crystal & symmetry & case & theory & remark & surface energy σ [J m⁻²] \\
\hline
FO$_{3}$SeY (010) surface & P2$_{1}$/m, No. 11 & slab thickness = 7.0 Å & rev-vdW-DF2 & doubtful: it includes the strain energy of another functional's geometry & 0.49 \\
BrCl$_{2}$RbSr (100) surface & P4/mbm, No. 127 & slab thickness = 11.4 Å & PET-OMAD-S (machine-learned potential) & - & 0.22 \\
Hf$_{2}$N$_{3}$O$_{2}$Ta (110) surface & Cmcm, No. 63 & - & r²SCAN & - & 1.12 \\
B$_{4}$Hf$_{2}$N$_{4}$Zr$_{5}$ (0001) surface & P3m1, No. 156 & - & r²SCAN & - & 2.56 \\
Ba$_{3}$O$_{15}$Ra$_{2}$Ta$_{4}$ (0001) surface & P-3m1, No. 164 & - & r²SCAN & - & 0.59 \\
tetragonal Mo$_{5}$Si$_{3}$ (101) surface & - & terminated by Mo over Si & r²SCAN & - & 2.44 \\
Ag$_{3}$Au$_{4}$Sn$_{2}$ (001) surface & C2/m, No. 12 & slab thickness = 17.1 Å & PBEsol & - & 1.00 \\
double perovskite Ba$_{2}$MgMoO$_{6}$ (210) surface & - & - & r²SCAN & - & 1.18 \\
Au$_{2}$Yb (110) surface & I4/mmm, No. 139 & slab thickness = 5.2 Å & r2SCAN+D4 & doubtful: it includes the strain energy of another functional's geometry & 0.87 \\
CaGePt (001) surface & P2$_{1}$3, No. 198 & slab thickness = 12.9 Å & MS-PBEl & doubtful: it includes the strain energy of another functional's geometry & 1.11 \\
CaLaZn$_{10}$ (0001) surface & P6/mmm, No. 191 & - & r²SCAN & - & 1.19 \\
CrO$_{7}$P$_{2}$ (012) surface & P2$_{1}$, No. 4 & - & r²SCAN & may be polar & 0.91 \\
Te$_{4}$Ti$_{3}$ (110) surface & C2/m, No. 12 & slab thickness = 7.1 Å & PBEsol & - & 0.84 \\
ThSi & Cmcm & (131) surface & r²SCAN & - & 1.31 \\
Na$_{4}$O$_{4}$Si (110) surface & P-42$_{1}$c, No. 114 & - & r²SCAN & - & 0.41 \\
La$_{3}$N$_{5}$Se$_{2}$Ta$_{2}$ (110) surface & I4/mmm, No. 139 & terminated by a half-occupied layer of N over La$_{3}$Ta$_{2}$NSe$_{2}$ & r²SCAN & - & 1.07 \\